DFT results

O3-NaScO₂ by DFT-r2SCAN → volume of the conventional unit cell (hexagonal axes, 12 atoms) 140.5 Å³
Ba3H4I2 in P3m1 by r2SCAN+rVV10 → volume of the conventional unit cell 227.7 Å³, number of formula units Z 1
orthorhombic ordered Sr₀.₅Ca₁.₅Ge in Pmc2₁, #26 by DFT-HSE06 → volume of the conventional unit cell 355.2 Å³, number of atoms in the cell 12
trigonal YAlN₂ in P3m1, #156 by DFT-PBEsol → volume of the conventional unit cell (Z = 3) 135.5 Å³, volume per atom 11.29 Å³
orthorhombic ordered Hg₀.₂Zn₀.₈S₀.₂Te₀.₈ in F222, #22 by PET-MAD-S 1.6 (machine-learned potential) → volume of the conventional unit cell (40 atoms) 1112 Å³
trigonal Ta₂HfSiC₄ in P3m1, #156 by DFT-PBEsol → volume of the conventional unit cell (Z = 1) 107.2 Å³
rhombohedral Co₃Ni in R3̄m, #166 by MACE-MPA-0 (machine-learned potential) → volume of the conventional unit cell (hexagonal axes) 131.1 Å³, number of atoms in the cell 12, volume per atom 10.92 Å³
orthorhombic TiIr₄Ga₃ in Pmma, #51 by DFT-r2SCAN → volume of the conventional unit cell 225.9 Å³, number of atoms in the cell 16